Calculated properties

Within DFT (PBEsol), the point defect V_Mo⁰ (next to 6 Mo and 2 Ru) in Mo8Ru in I4/mmm (27 atoms/cell) is found to have a near-Fermi-level density of states (DOS, window half-width ≈ 0.4 eV) of 0.795 states/eV per atom.

Pb2B2O5 in P1 was studied in HSE06 hybrid DFT, where its mean atomic volume equals 13.7 Å3/atom.

Within r2SCAN meta-GGA, MgZnSeS in P3m1 is found to have an electron density-of-states effective mass of 0.21 m_e, a conduction-band effective DOS at 300 K of 2.4e+18 cm⁻³, an E_CB2 − E_CB1 of 2.26 eV, a m_h of 1.5 m_e, a hole density-of-states effective mass of 2.8 m_e and a N_V (300 K) of 1.2e+20 cm⁻³.

MgZn7Se8 in F-43m was studied in r2SCAN meta-GGA, where its energy above the convex hull equals 9 meV atom⁻¹, its E_coh equals 2.93 eV atom⁻¹ and its mass per unit volume equals 4.99 g/cm3.

Mg2Sn3O8 in C2/m (600 K) was studied in r2SCAN meta-GGA, where its median free path ℓ of the phonons that carry heat equals 31 nm, its median speed of heat-carrying phonons equals 3.5 km s⁻¹ and its τ_median of heat-conducting phonons equals 7.8 ps.

Within r2SCAN+rVV10, Na2MgBi2 in P4/nmm is found to have a mass per unit volume of 5.58 g/cm3, an energy above the convex hull of competing phases of 42 meV atom⁻¹, an E_coh of 2.26 eV atom⁻¹ and a density of states at the Fermi level of 0.19 per eV per atom.

Within r2SCAN meta-GGA, Gd3V2N6 in I4/mmm is found to have a shear modulus of elasticity of 100 GPa and a Young modulus of 254 GPa.

Sc5Mg4Co2 in Pbam was studied in r2SCAN meta-GGA, where its DOS at E_F equals 0.76 per eV per atom.

Within r2SCAN with HSE06 band edges, the point defect Mg_Al in GaAlN2 in Pmc2_1 (remark: further charges may be stable) is found to have a N_unpaired (q = 0) of 1 and a N_unpaired (q = -1) of 0.00.

Hf2TaVGe2 in Immm was studied in r2SCAN meta-GGA, where its computed band gap E_g equals 0.00 eV.

The point defect V_Y in Y4Zr3O12 in P-1 (Wyckoff position 2i (0.3, 0.13, 0.61), at the chemical potential limit that most favours the defect) was studied in r2SCAN with HSE06 band edges (remark: further charges may be stable), where its formation energy ΔE_f with the Fermi level at the center of the bandgap equals 1.91 eV.

Within r2SCAN meta-GGA, TiMn2Rh3 in P4/mmm is found to have a principal component of the electric field gradient at the titanium site of 1.52 ×10²¹ V/m², an EFG asymmetry (Ti) of 0.00, an absolute value of the nuclear quadrupole coupling constant of titanium of 9.10 MHz, a frequency of the uppermost Ti NQR line of 1.95 MHz, a principal component of the electric field gradient at the manganese site of -0.18 ×10²¹ V/m² and an EFG asymmetry (Mn) of 0.00.

Within r2SCAN + spin-orbit coupling, CdZnSn2As4 in I-4 (remark: The undoped crystal's own electrons and holes change the coefficient by 10 μV/K or more up to 10¹⁸ per cm³ at 300 K, up to 10¹⁹ at 600 K and up to 10²⁰ at 900 K, and the second set's often at heavier doping and lower temperature too. Those values, of which some even have their sign reversed, hang on the gap, and on giving electrons and holes the same relaxation time. r2SCAN usually makes a gap too narrow. HSE06 gives these bands a gap of 0.45 eV) is found to have an intrinsic σ/τ at 300 K of 0.17 ×10¹⁸ per Ω m s, an intrinsic σ/τ at 600 K of 0.69 ×10¹⁸ per Ω m s and an intrinsic σ/τ at 900 K of 1.5 ×10¹⁸ per Ω m s.

Si2C3 in R3m (at 2 GPa) was studied in r2SCAN+rVV10 (remark: doubtful: the cell's symmetry or starting geometry may have kept it from a lower structure), where its lattice constant a equals 2.796 Å, its length of lattice vector c equals 42.41 Å, its mass per unit volume equals 3.199 g/cm3 and its volume change equals -1.170 %.

Within DFT-LDA, Ti5CuNi2 in P4_2/mmc is found to have a near-Fermi-level density of states (DOS, window half-width ≈ 0.4 eV) of 1.526 states/eV per atom.

Within r2SCAN and HSE06, YCuF6 in R-3 is found to have a high-frequency relative permittivity of 2.58, an ε_ionic of 4.35, an optical index n of 1.61, an optical anisotropy Δn of 0.035, an optical reflectivity at photon energies below E_g of 0.054 and an electronic polarisability of 9.07 Å³ per formula unit.

chromium(III) tantalate in P2/c was studied in r2SCAN+U, where its m_h* along [101] equals 3.8 m_e, its b-axis hole effective mass equals 4.7 m_e and its hole effective mass along a direction 4° from [10−1] equals 9.7 m_e.

Within Boltzmann equation in r2SCAN, CaZrGeO5 in P-1 is found to have a r2SCAN BTE coherent share of κ_lat at 300 K of 20.48 %, a ratio of maximum to minimum directional lattice thermal conductivity at 300 K from the Boltzmann transport equation with the r2SCAN functional of 1.35, a κ_lat along the lowest-conductivity axis (T = 300 K, r²SCAN) of 2.32 W m-1 K-1, a mean relative spectral width of the phonon modes at 300 K from Boltzmann transport theory at the r²SCAN level of 3.52 % and an orientation-averaged phonon thermal conductivity at 300 K from r²SCAN Boltzmann transport calculations of 2.78 W m-1 K-1.

Within r2SCAN meta-GGA, VMnPd2 in P4/mmm is found to have a lightness (L*) of 82, an a* of 0.00, a CIELAB b* of -5 and a CIELAB chroma of 5.

Within r2SCAN meta-GGA, MgZnSi2As4 in I-4 is found to have a mean atomic volume of 22.4 Å3/atom.

Within r2SCAN meta-GGA, Gd2CoAl4Ge2 in I4/mmm is found to have a magnetization M of 0.00 μ_B/atom.

Within r2SCAN meta-GGA, Sr2LaAu3 in Cmmm is found to have an ω_p of 4.02 eV, an rms Fermi velocity ⟨v_F²⟩^(1/2) of 4.89 ×10⁵ m/s, a resistivity–mean free path product (ρλ) of 16.2 ×10⁻¹⁶ Ω m², a ħω_p,min of 3.44 eV, a largest intraband plasma frequency of 4.30 eV and an electrical resistivity times electron mean free path (ρ·λ) for transport along the best axis of 14.2 ×10⁻¹⁶ Ω m².

Within r2SCAN meta-GGA, HfFeRuSn in F-43m (600 K) is found to have a cubic anharmonic force as a percentage of the harmonic force at classical thermal displacements of 17, a percent of heat-carrying phonon scattering due to four-phonon processes of 10 and a 100 × κ_C/(κ_P + κ_C) of 1.

The point defect V_Sc⁰ in Sc3SeS3 in I4_132 (μ_Sc at the Sc-rich limit) was studied in r2SCAN meta-GGA, where its formation energy equals 2.52 eV.